cadmium sulfide (CdS) [P63mc], electron carriers | r²SCAN with spin–orbit coupling | 300 K Seebeck coefficient when doped to 1e+18 carriers per cubic centimeter: -259 μV/K | 300 K Seebeck coefficient when doped to 1e+19 carriers per cubic centimeter: -96 μV/K
(110) V2B3 surface [Cmcm], outermost layer V, subsurface V and B | r²SCAN | tensile surface stress τ averaged over in-plane directions: 2.0 N/m
MgBaB2O5 [P21/c], at a temperature of 300 K | r²SCAN | frequency at 50% cumulative lattice thermal conductivity: 45 cm-1 | frequency at 90% cumulative lattice thermal conductivity: 214 cm-1
Sc4Sb3Se [Cmmm], -0.5% (001) biaxial strain | GGA-PBEsol | average volume per atom: 23.2 Å^3/atom
GaCr3Ta2 [R-3m] | r²SCAN | unscreened Drude plasma frequency ħω_p: 4.22 eV | smallest principal Drude plasma energy ħω_p: 4.15 eV | lowest plasmon energy ħω_pl: 21.09 eV | fraction of incident sunlight absorbed by an opaque specimen: 38 % | luminous transmittance of a 10 nm thick film: 14 % | bandwidth of hyperbolic dispersion: 0.00 eV
In7Ir2Y [I4/mmm] | r²SCAN | minimum Ir–In interatomic distance: 2.68 Å | minimum Y–In interatomic distance: 3.23 Å
sodium sulfite (Na2SO3) [P-3] | HSE06 | theoretical band-gap energy: 6.44 eV
Cd(0001)/Ni2Si(101) | r²SCAN+rVV10 | work of separation: 1.89 J/m2 | adhesion work (no more than twice the surface energy of the metal): 0.92 J/m2 | Young–Dupré contact angle: 0 deg | separation between the metal and substrate slabs: 2.00 Å